DFT results

| formula | space group | method | result |
|---|---|---|---|
| SnGeSb2Te5 | Cm | MACE-MPA-0 (machine-learned potential) | volume of the unit cell (18 atoms) 606.7 Å³ |
| AlGa7Zn4 | P-3m1 | r²SCAN | unit cell volume 201.2 Å³; number of formula units Z 1; volume per atom 16.77 Å³ |
| NaVO3 (sodium vanadium trioxide) | R3m | r²SCAN | volume of the conventional unit cell (hexagonal axes) 162.9 Å³; number of formula units Z 3 |
| Lu2ScIn9 | P-3m1 | PET-MAD-S 1.6 (machine-learned potential) | conventional cell volume (Z = 1) 278.0 Å³ |